At the r²SCAN level, VRuIrPt [Pmmm] shows a R at λ = 450 nm of 71 %, a R at λ = 550 nm of 70 %, a R at λ = 633 nm of 68 % and a R at λ = 650 nm of 68 %. According to r²SCAN, Ti2TaC3 [Pnma] has a R at λ = 450 nm of 44 %, a R at λ = 550 nm of 39 %, a R at λ = 633 nm of 35 % and a R at λ = 650 nm of 34 %.